We ran DFT (r2SCAN) on Li8O6Ta (P-1) and found that its C11 is 195 GPa, its C12 is 68.7 GPa, its C13 is 55.1 GPa, its C22 is 183 GPa, its C23 is 68.9 GPa and its C33 is 197 GPa.
We ran r²SCAN+rVV10 on C7H11NO4 (P21) and found that its B/G is 1.90, its longitudinal sound velocity is 4.57 km s⁻¹, its sound velocity vT (shear mode) is 2.54 km s⁻¹, its mean sound velocity vm is 2.83 km s⁻¹, its θ_Debye is 426 K and its minimum lattice thermal conductivity is 1.4 W/m·K.
When Ga3Mg12Zn (P4/mmm) is calculated with DFT (r2SCAN), the zinc 3d density of states at the Fermi energy per eV per zinc atom is 0.005, the gallium 4s density of states at the Fermi energy per eV per gallium atom is 0.050 and the gallium 4p density of states at the Fermi energy per eV per gallium atom is 0.60.
When cubic GaAs(100) on a tetragonal BiOCl(001) substrate is calculated with r²SCAN+rVV10 with HSE06 band edges, the valence band step from BiOCl to GaAs is 3.60 eV and the conduction band step from BiOCl to GaAs is 1.54 eV.
When AcBaGa3O7 (Cmm2) is calculated with DFT (r2SCAN), the energy above the convex hull is 0.0 meV per atom, the cohesive energy of the solid is 5.51 eV per atom, the density ρ is 6.12 g/cm^3 and the formation energy with SOC is -2.680 eV per atom.
We ran hybrid DFT (HSE06) on Cl2KRb (Fm-3m) and found that its V/N is 29.6 Å³ per atom.
When Ba2PdPt2 (C2/c) is calculated with DFT (r2SCAN), the formation enthalpy is -0.75 eV per atom.
We ran r²SCAN+U on La2MnCrO6 (P-1) and found that its calculated energy gap is 1.07 eV.
We ran hybrid DFT (HSE06) on Al2Cu3IrTa2 (P4mm) and found that its calculated energy gap is 0.00 eV.
We ran r²SCAN+rVV10 on Ba4Co3Ga8Ni (Cm) (remark: doubtful: it includes the strain energy of another functional's geometry) and found that its E_mix (ref. BaNiGa2 and BaCoGa2, both Cmcm) is -0.335 meV per atom.
When Co3Ni2Pt (P4/mmm) is calculated with hybrid DFT (HSE06) (remark: doubtful: it relaxed to a cell whose proportions differ from the given one's by over 8%), the formation enthalpy is -0.22 eV per atom.
We ran DFT (r2SCAN) on ErRhGa (Pnma) and found that its C44 is 59.6 GPa, its C55 is 35.7 GPa and its C66 is 16.5 GPa.